{"compound": "As12 Nd11 Se11", "space_group": "Pm", "method": "r²SCAN+rVV10", "unit cell volume (Z = 1) [Å³]": 815.7}
{"compound": "Nb1 Ru3 Ta1 W1", "space_group": "P4mm", "method": "PET-MAD-S 1.6 (machine-learned potential)", "unit cell volume (Z = 1) [Å³]": 93.00}
{"compound": "Li4 S1 Se1", "space_group": "P4/mmm", "method": "PBE", "volume of the conventional unit cell [Å³]": 101.4, "number of formula units Z": 1}
{"compound": "Re1 W2", "space_group": "Cmmm", "method": "PBEsol", "cell volume V (Z = 4) [Å³]": 183.9, "volume per atom [Å³]": 15.33}
{"compound": "Pb1 S5 Sn4", "space_group": "R-3m", "method": "r2SCAN", "volume of the unit cell (hexagonal axes, 30 atoms) [Å³]": 748.0, "volume per atom [Å³]": 24.93}
{"compound": "Ni1 Pt8", "space_group": "I4/mmm", "method": "MEAM (force field)", "unit cell volume [Å³]": 263.4, "number of atoms in the cell": 18}
{"compound": "K2 Mn5 Na6 O10", "space_group": "Cm", "method": "PBE+U", "unit cell volume (Z = 2) [Å³]": 725.4, "volume per atom [Å³]": 15.77}
{"compound": "Ge2 Hf1 O6 Sn1", "space_group": "I4/m", "method": "PBEsol", "cell volume [Å³]": 250.5, "number of atoms in the cell": 20, "volume per atom [Å³]": 12.52}
{"compound": "Ir2Si", "space_group": "Fm-3m", "method": "r2SCAN", "unit cell volume [Å³]": 177.5, "number of atoms in the cell": 12, "volume per atom [Å³]": 14.79}
{"compound": "GaN", "space_group": "P42/mnm", "method": "GFN1-xTB (tight binding)", "cell volume (8 atoms) [Å³]": 108.8, "volume per atom [Å³]": 13.60}
{"compound": "Al4 Ca1 La1", "space_group": "F-43m", "method": "r2SCAN", "unit cell volume (Z = 4) [Å³]": 524.6}
{"compound": "B9 Ba3 O18 Sc1", "space_group": "P63/m", "method": "r2SCAN", "unit-cell volume (Z = 2) [Å³]": 729.7, "volume per atom [Å³]": 11.77}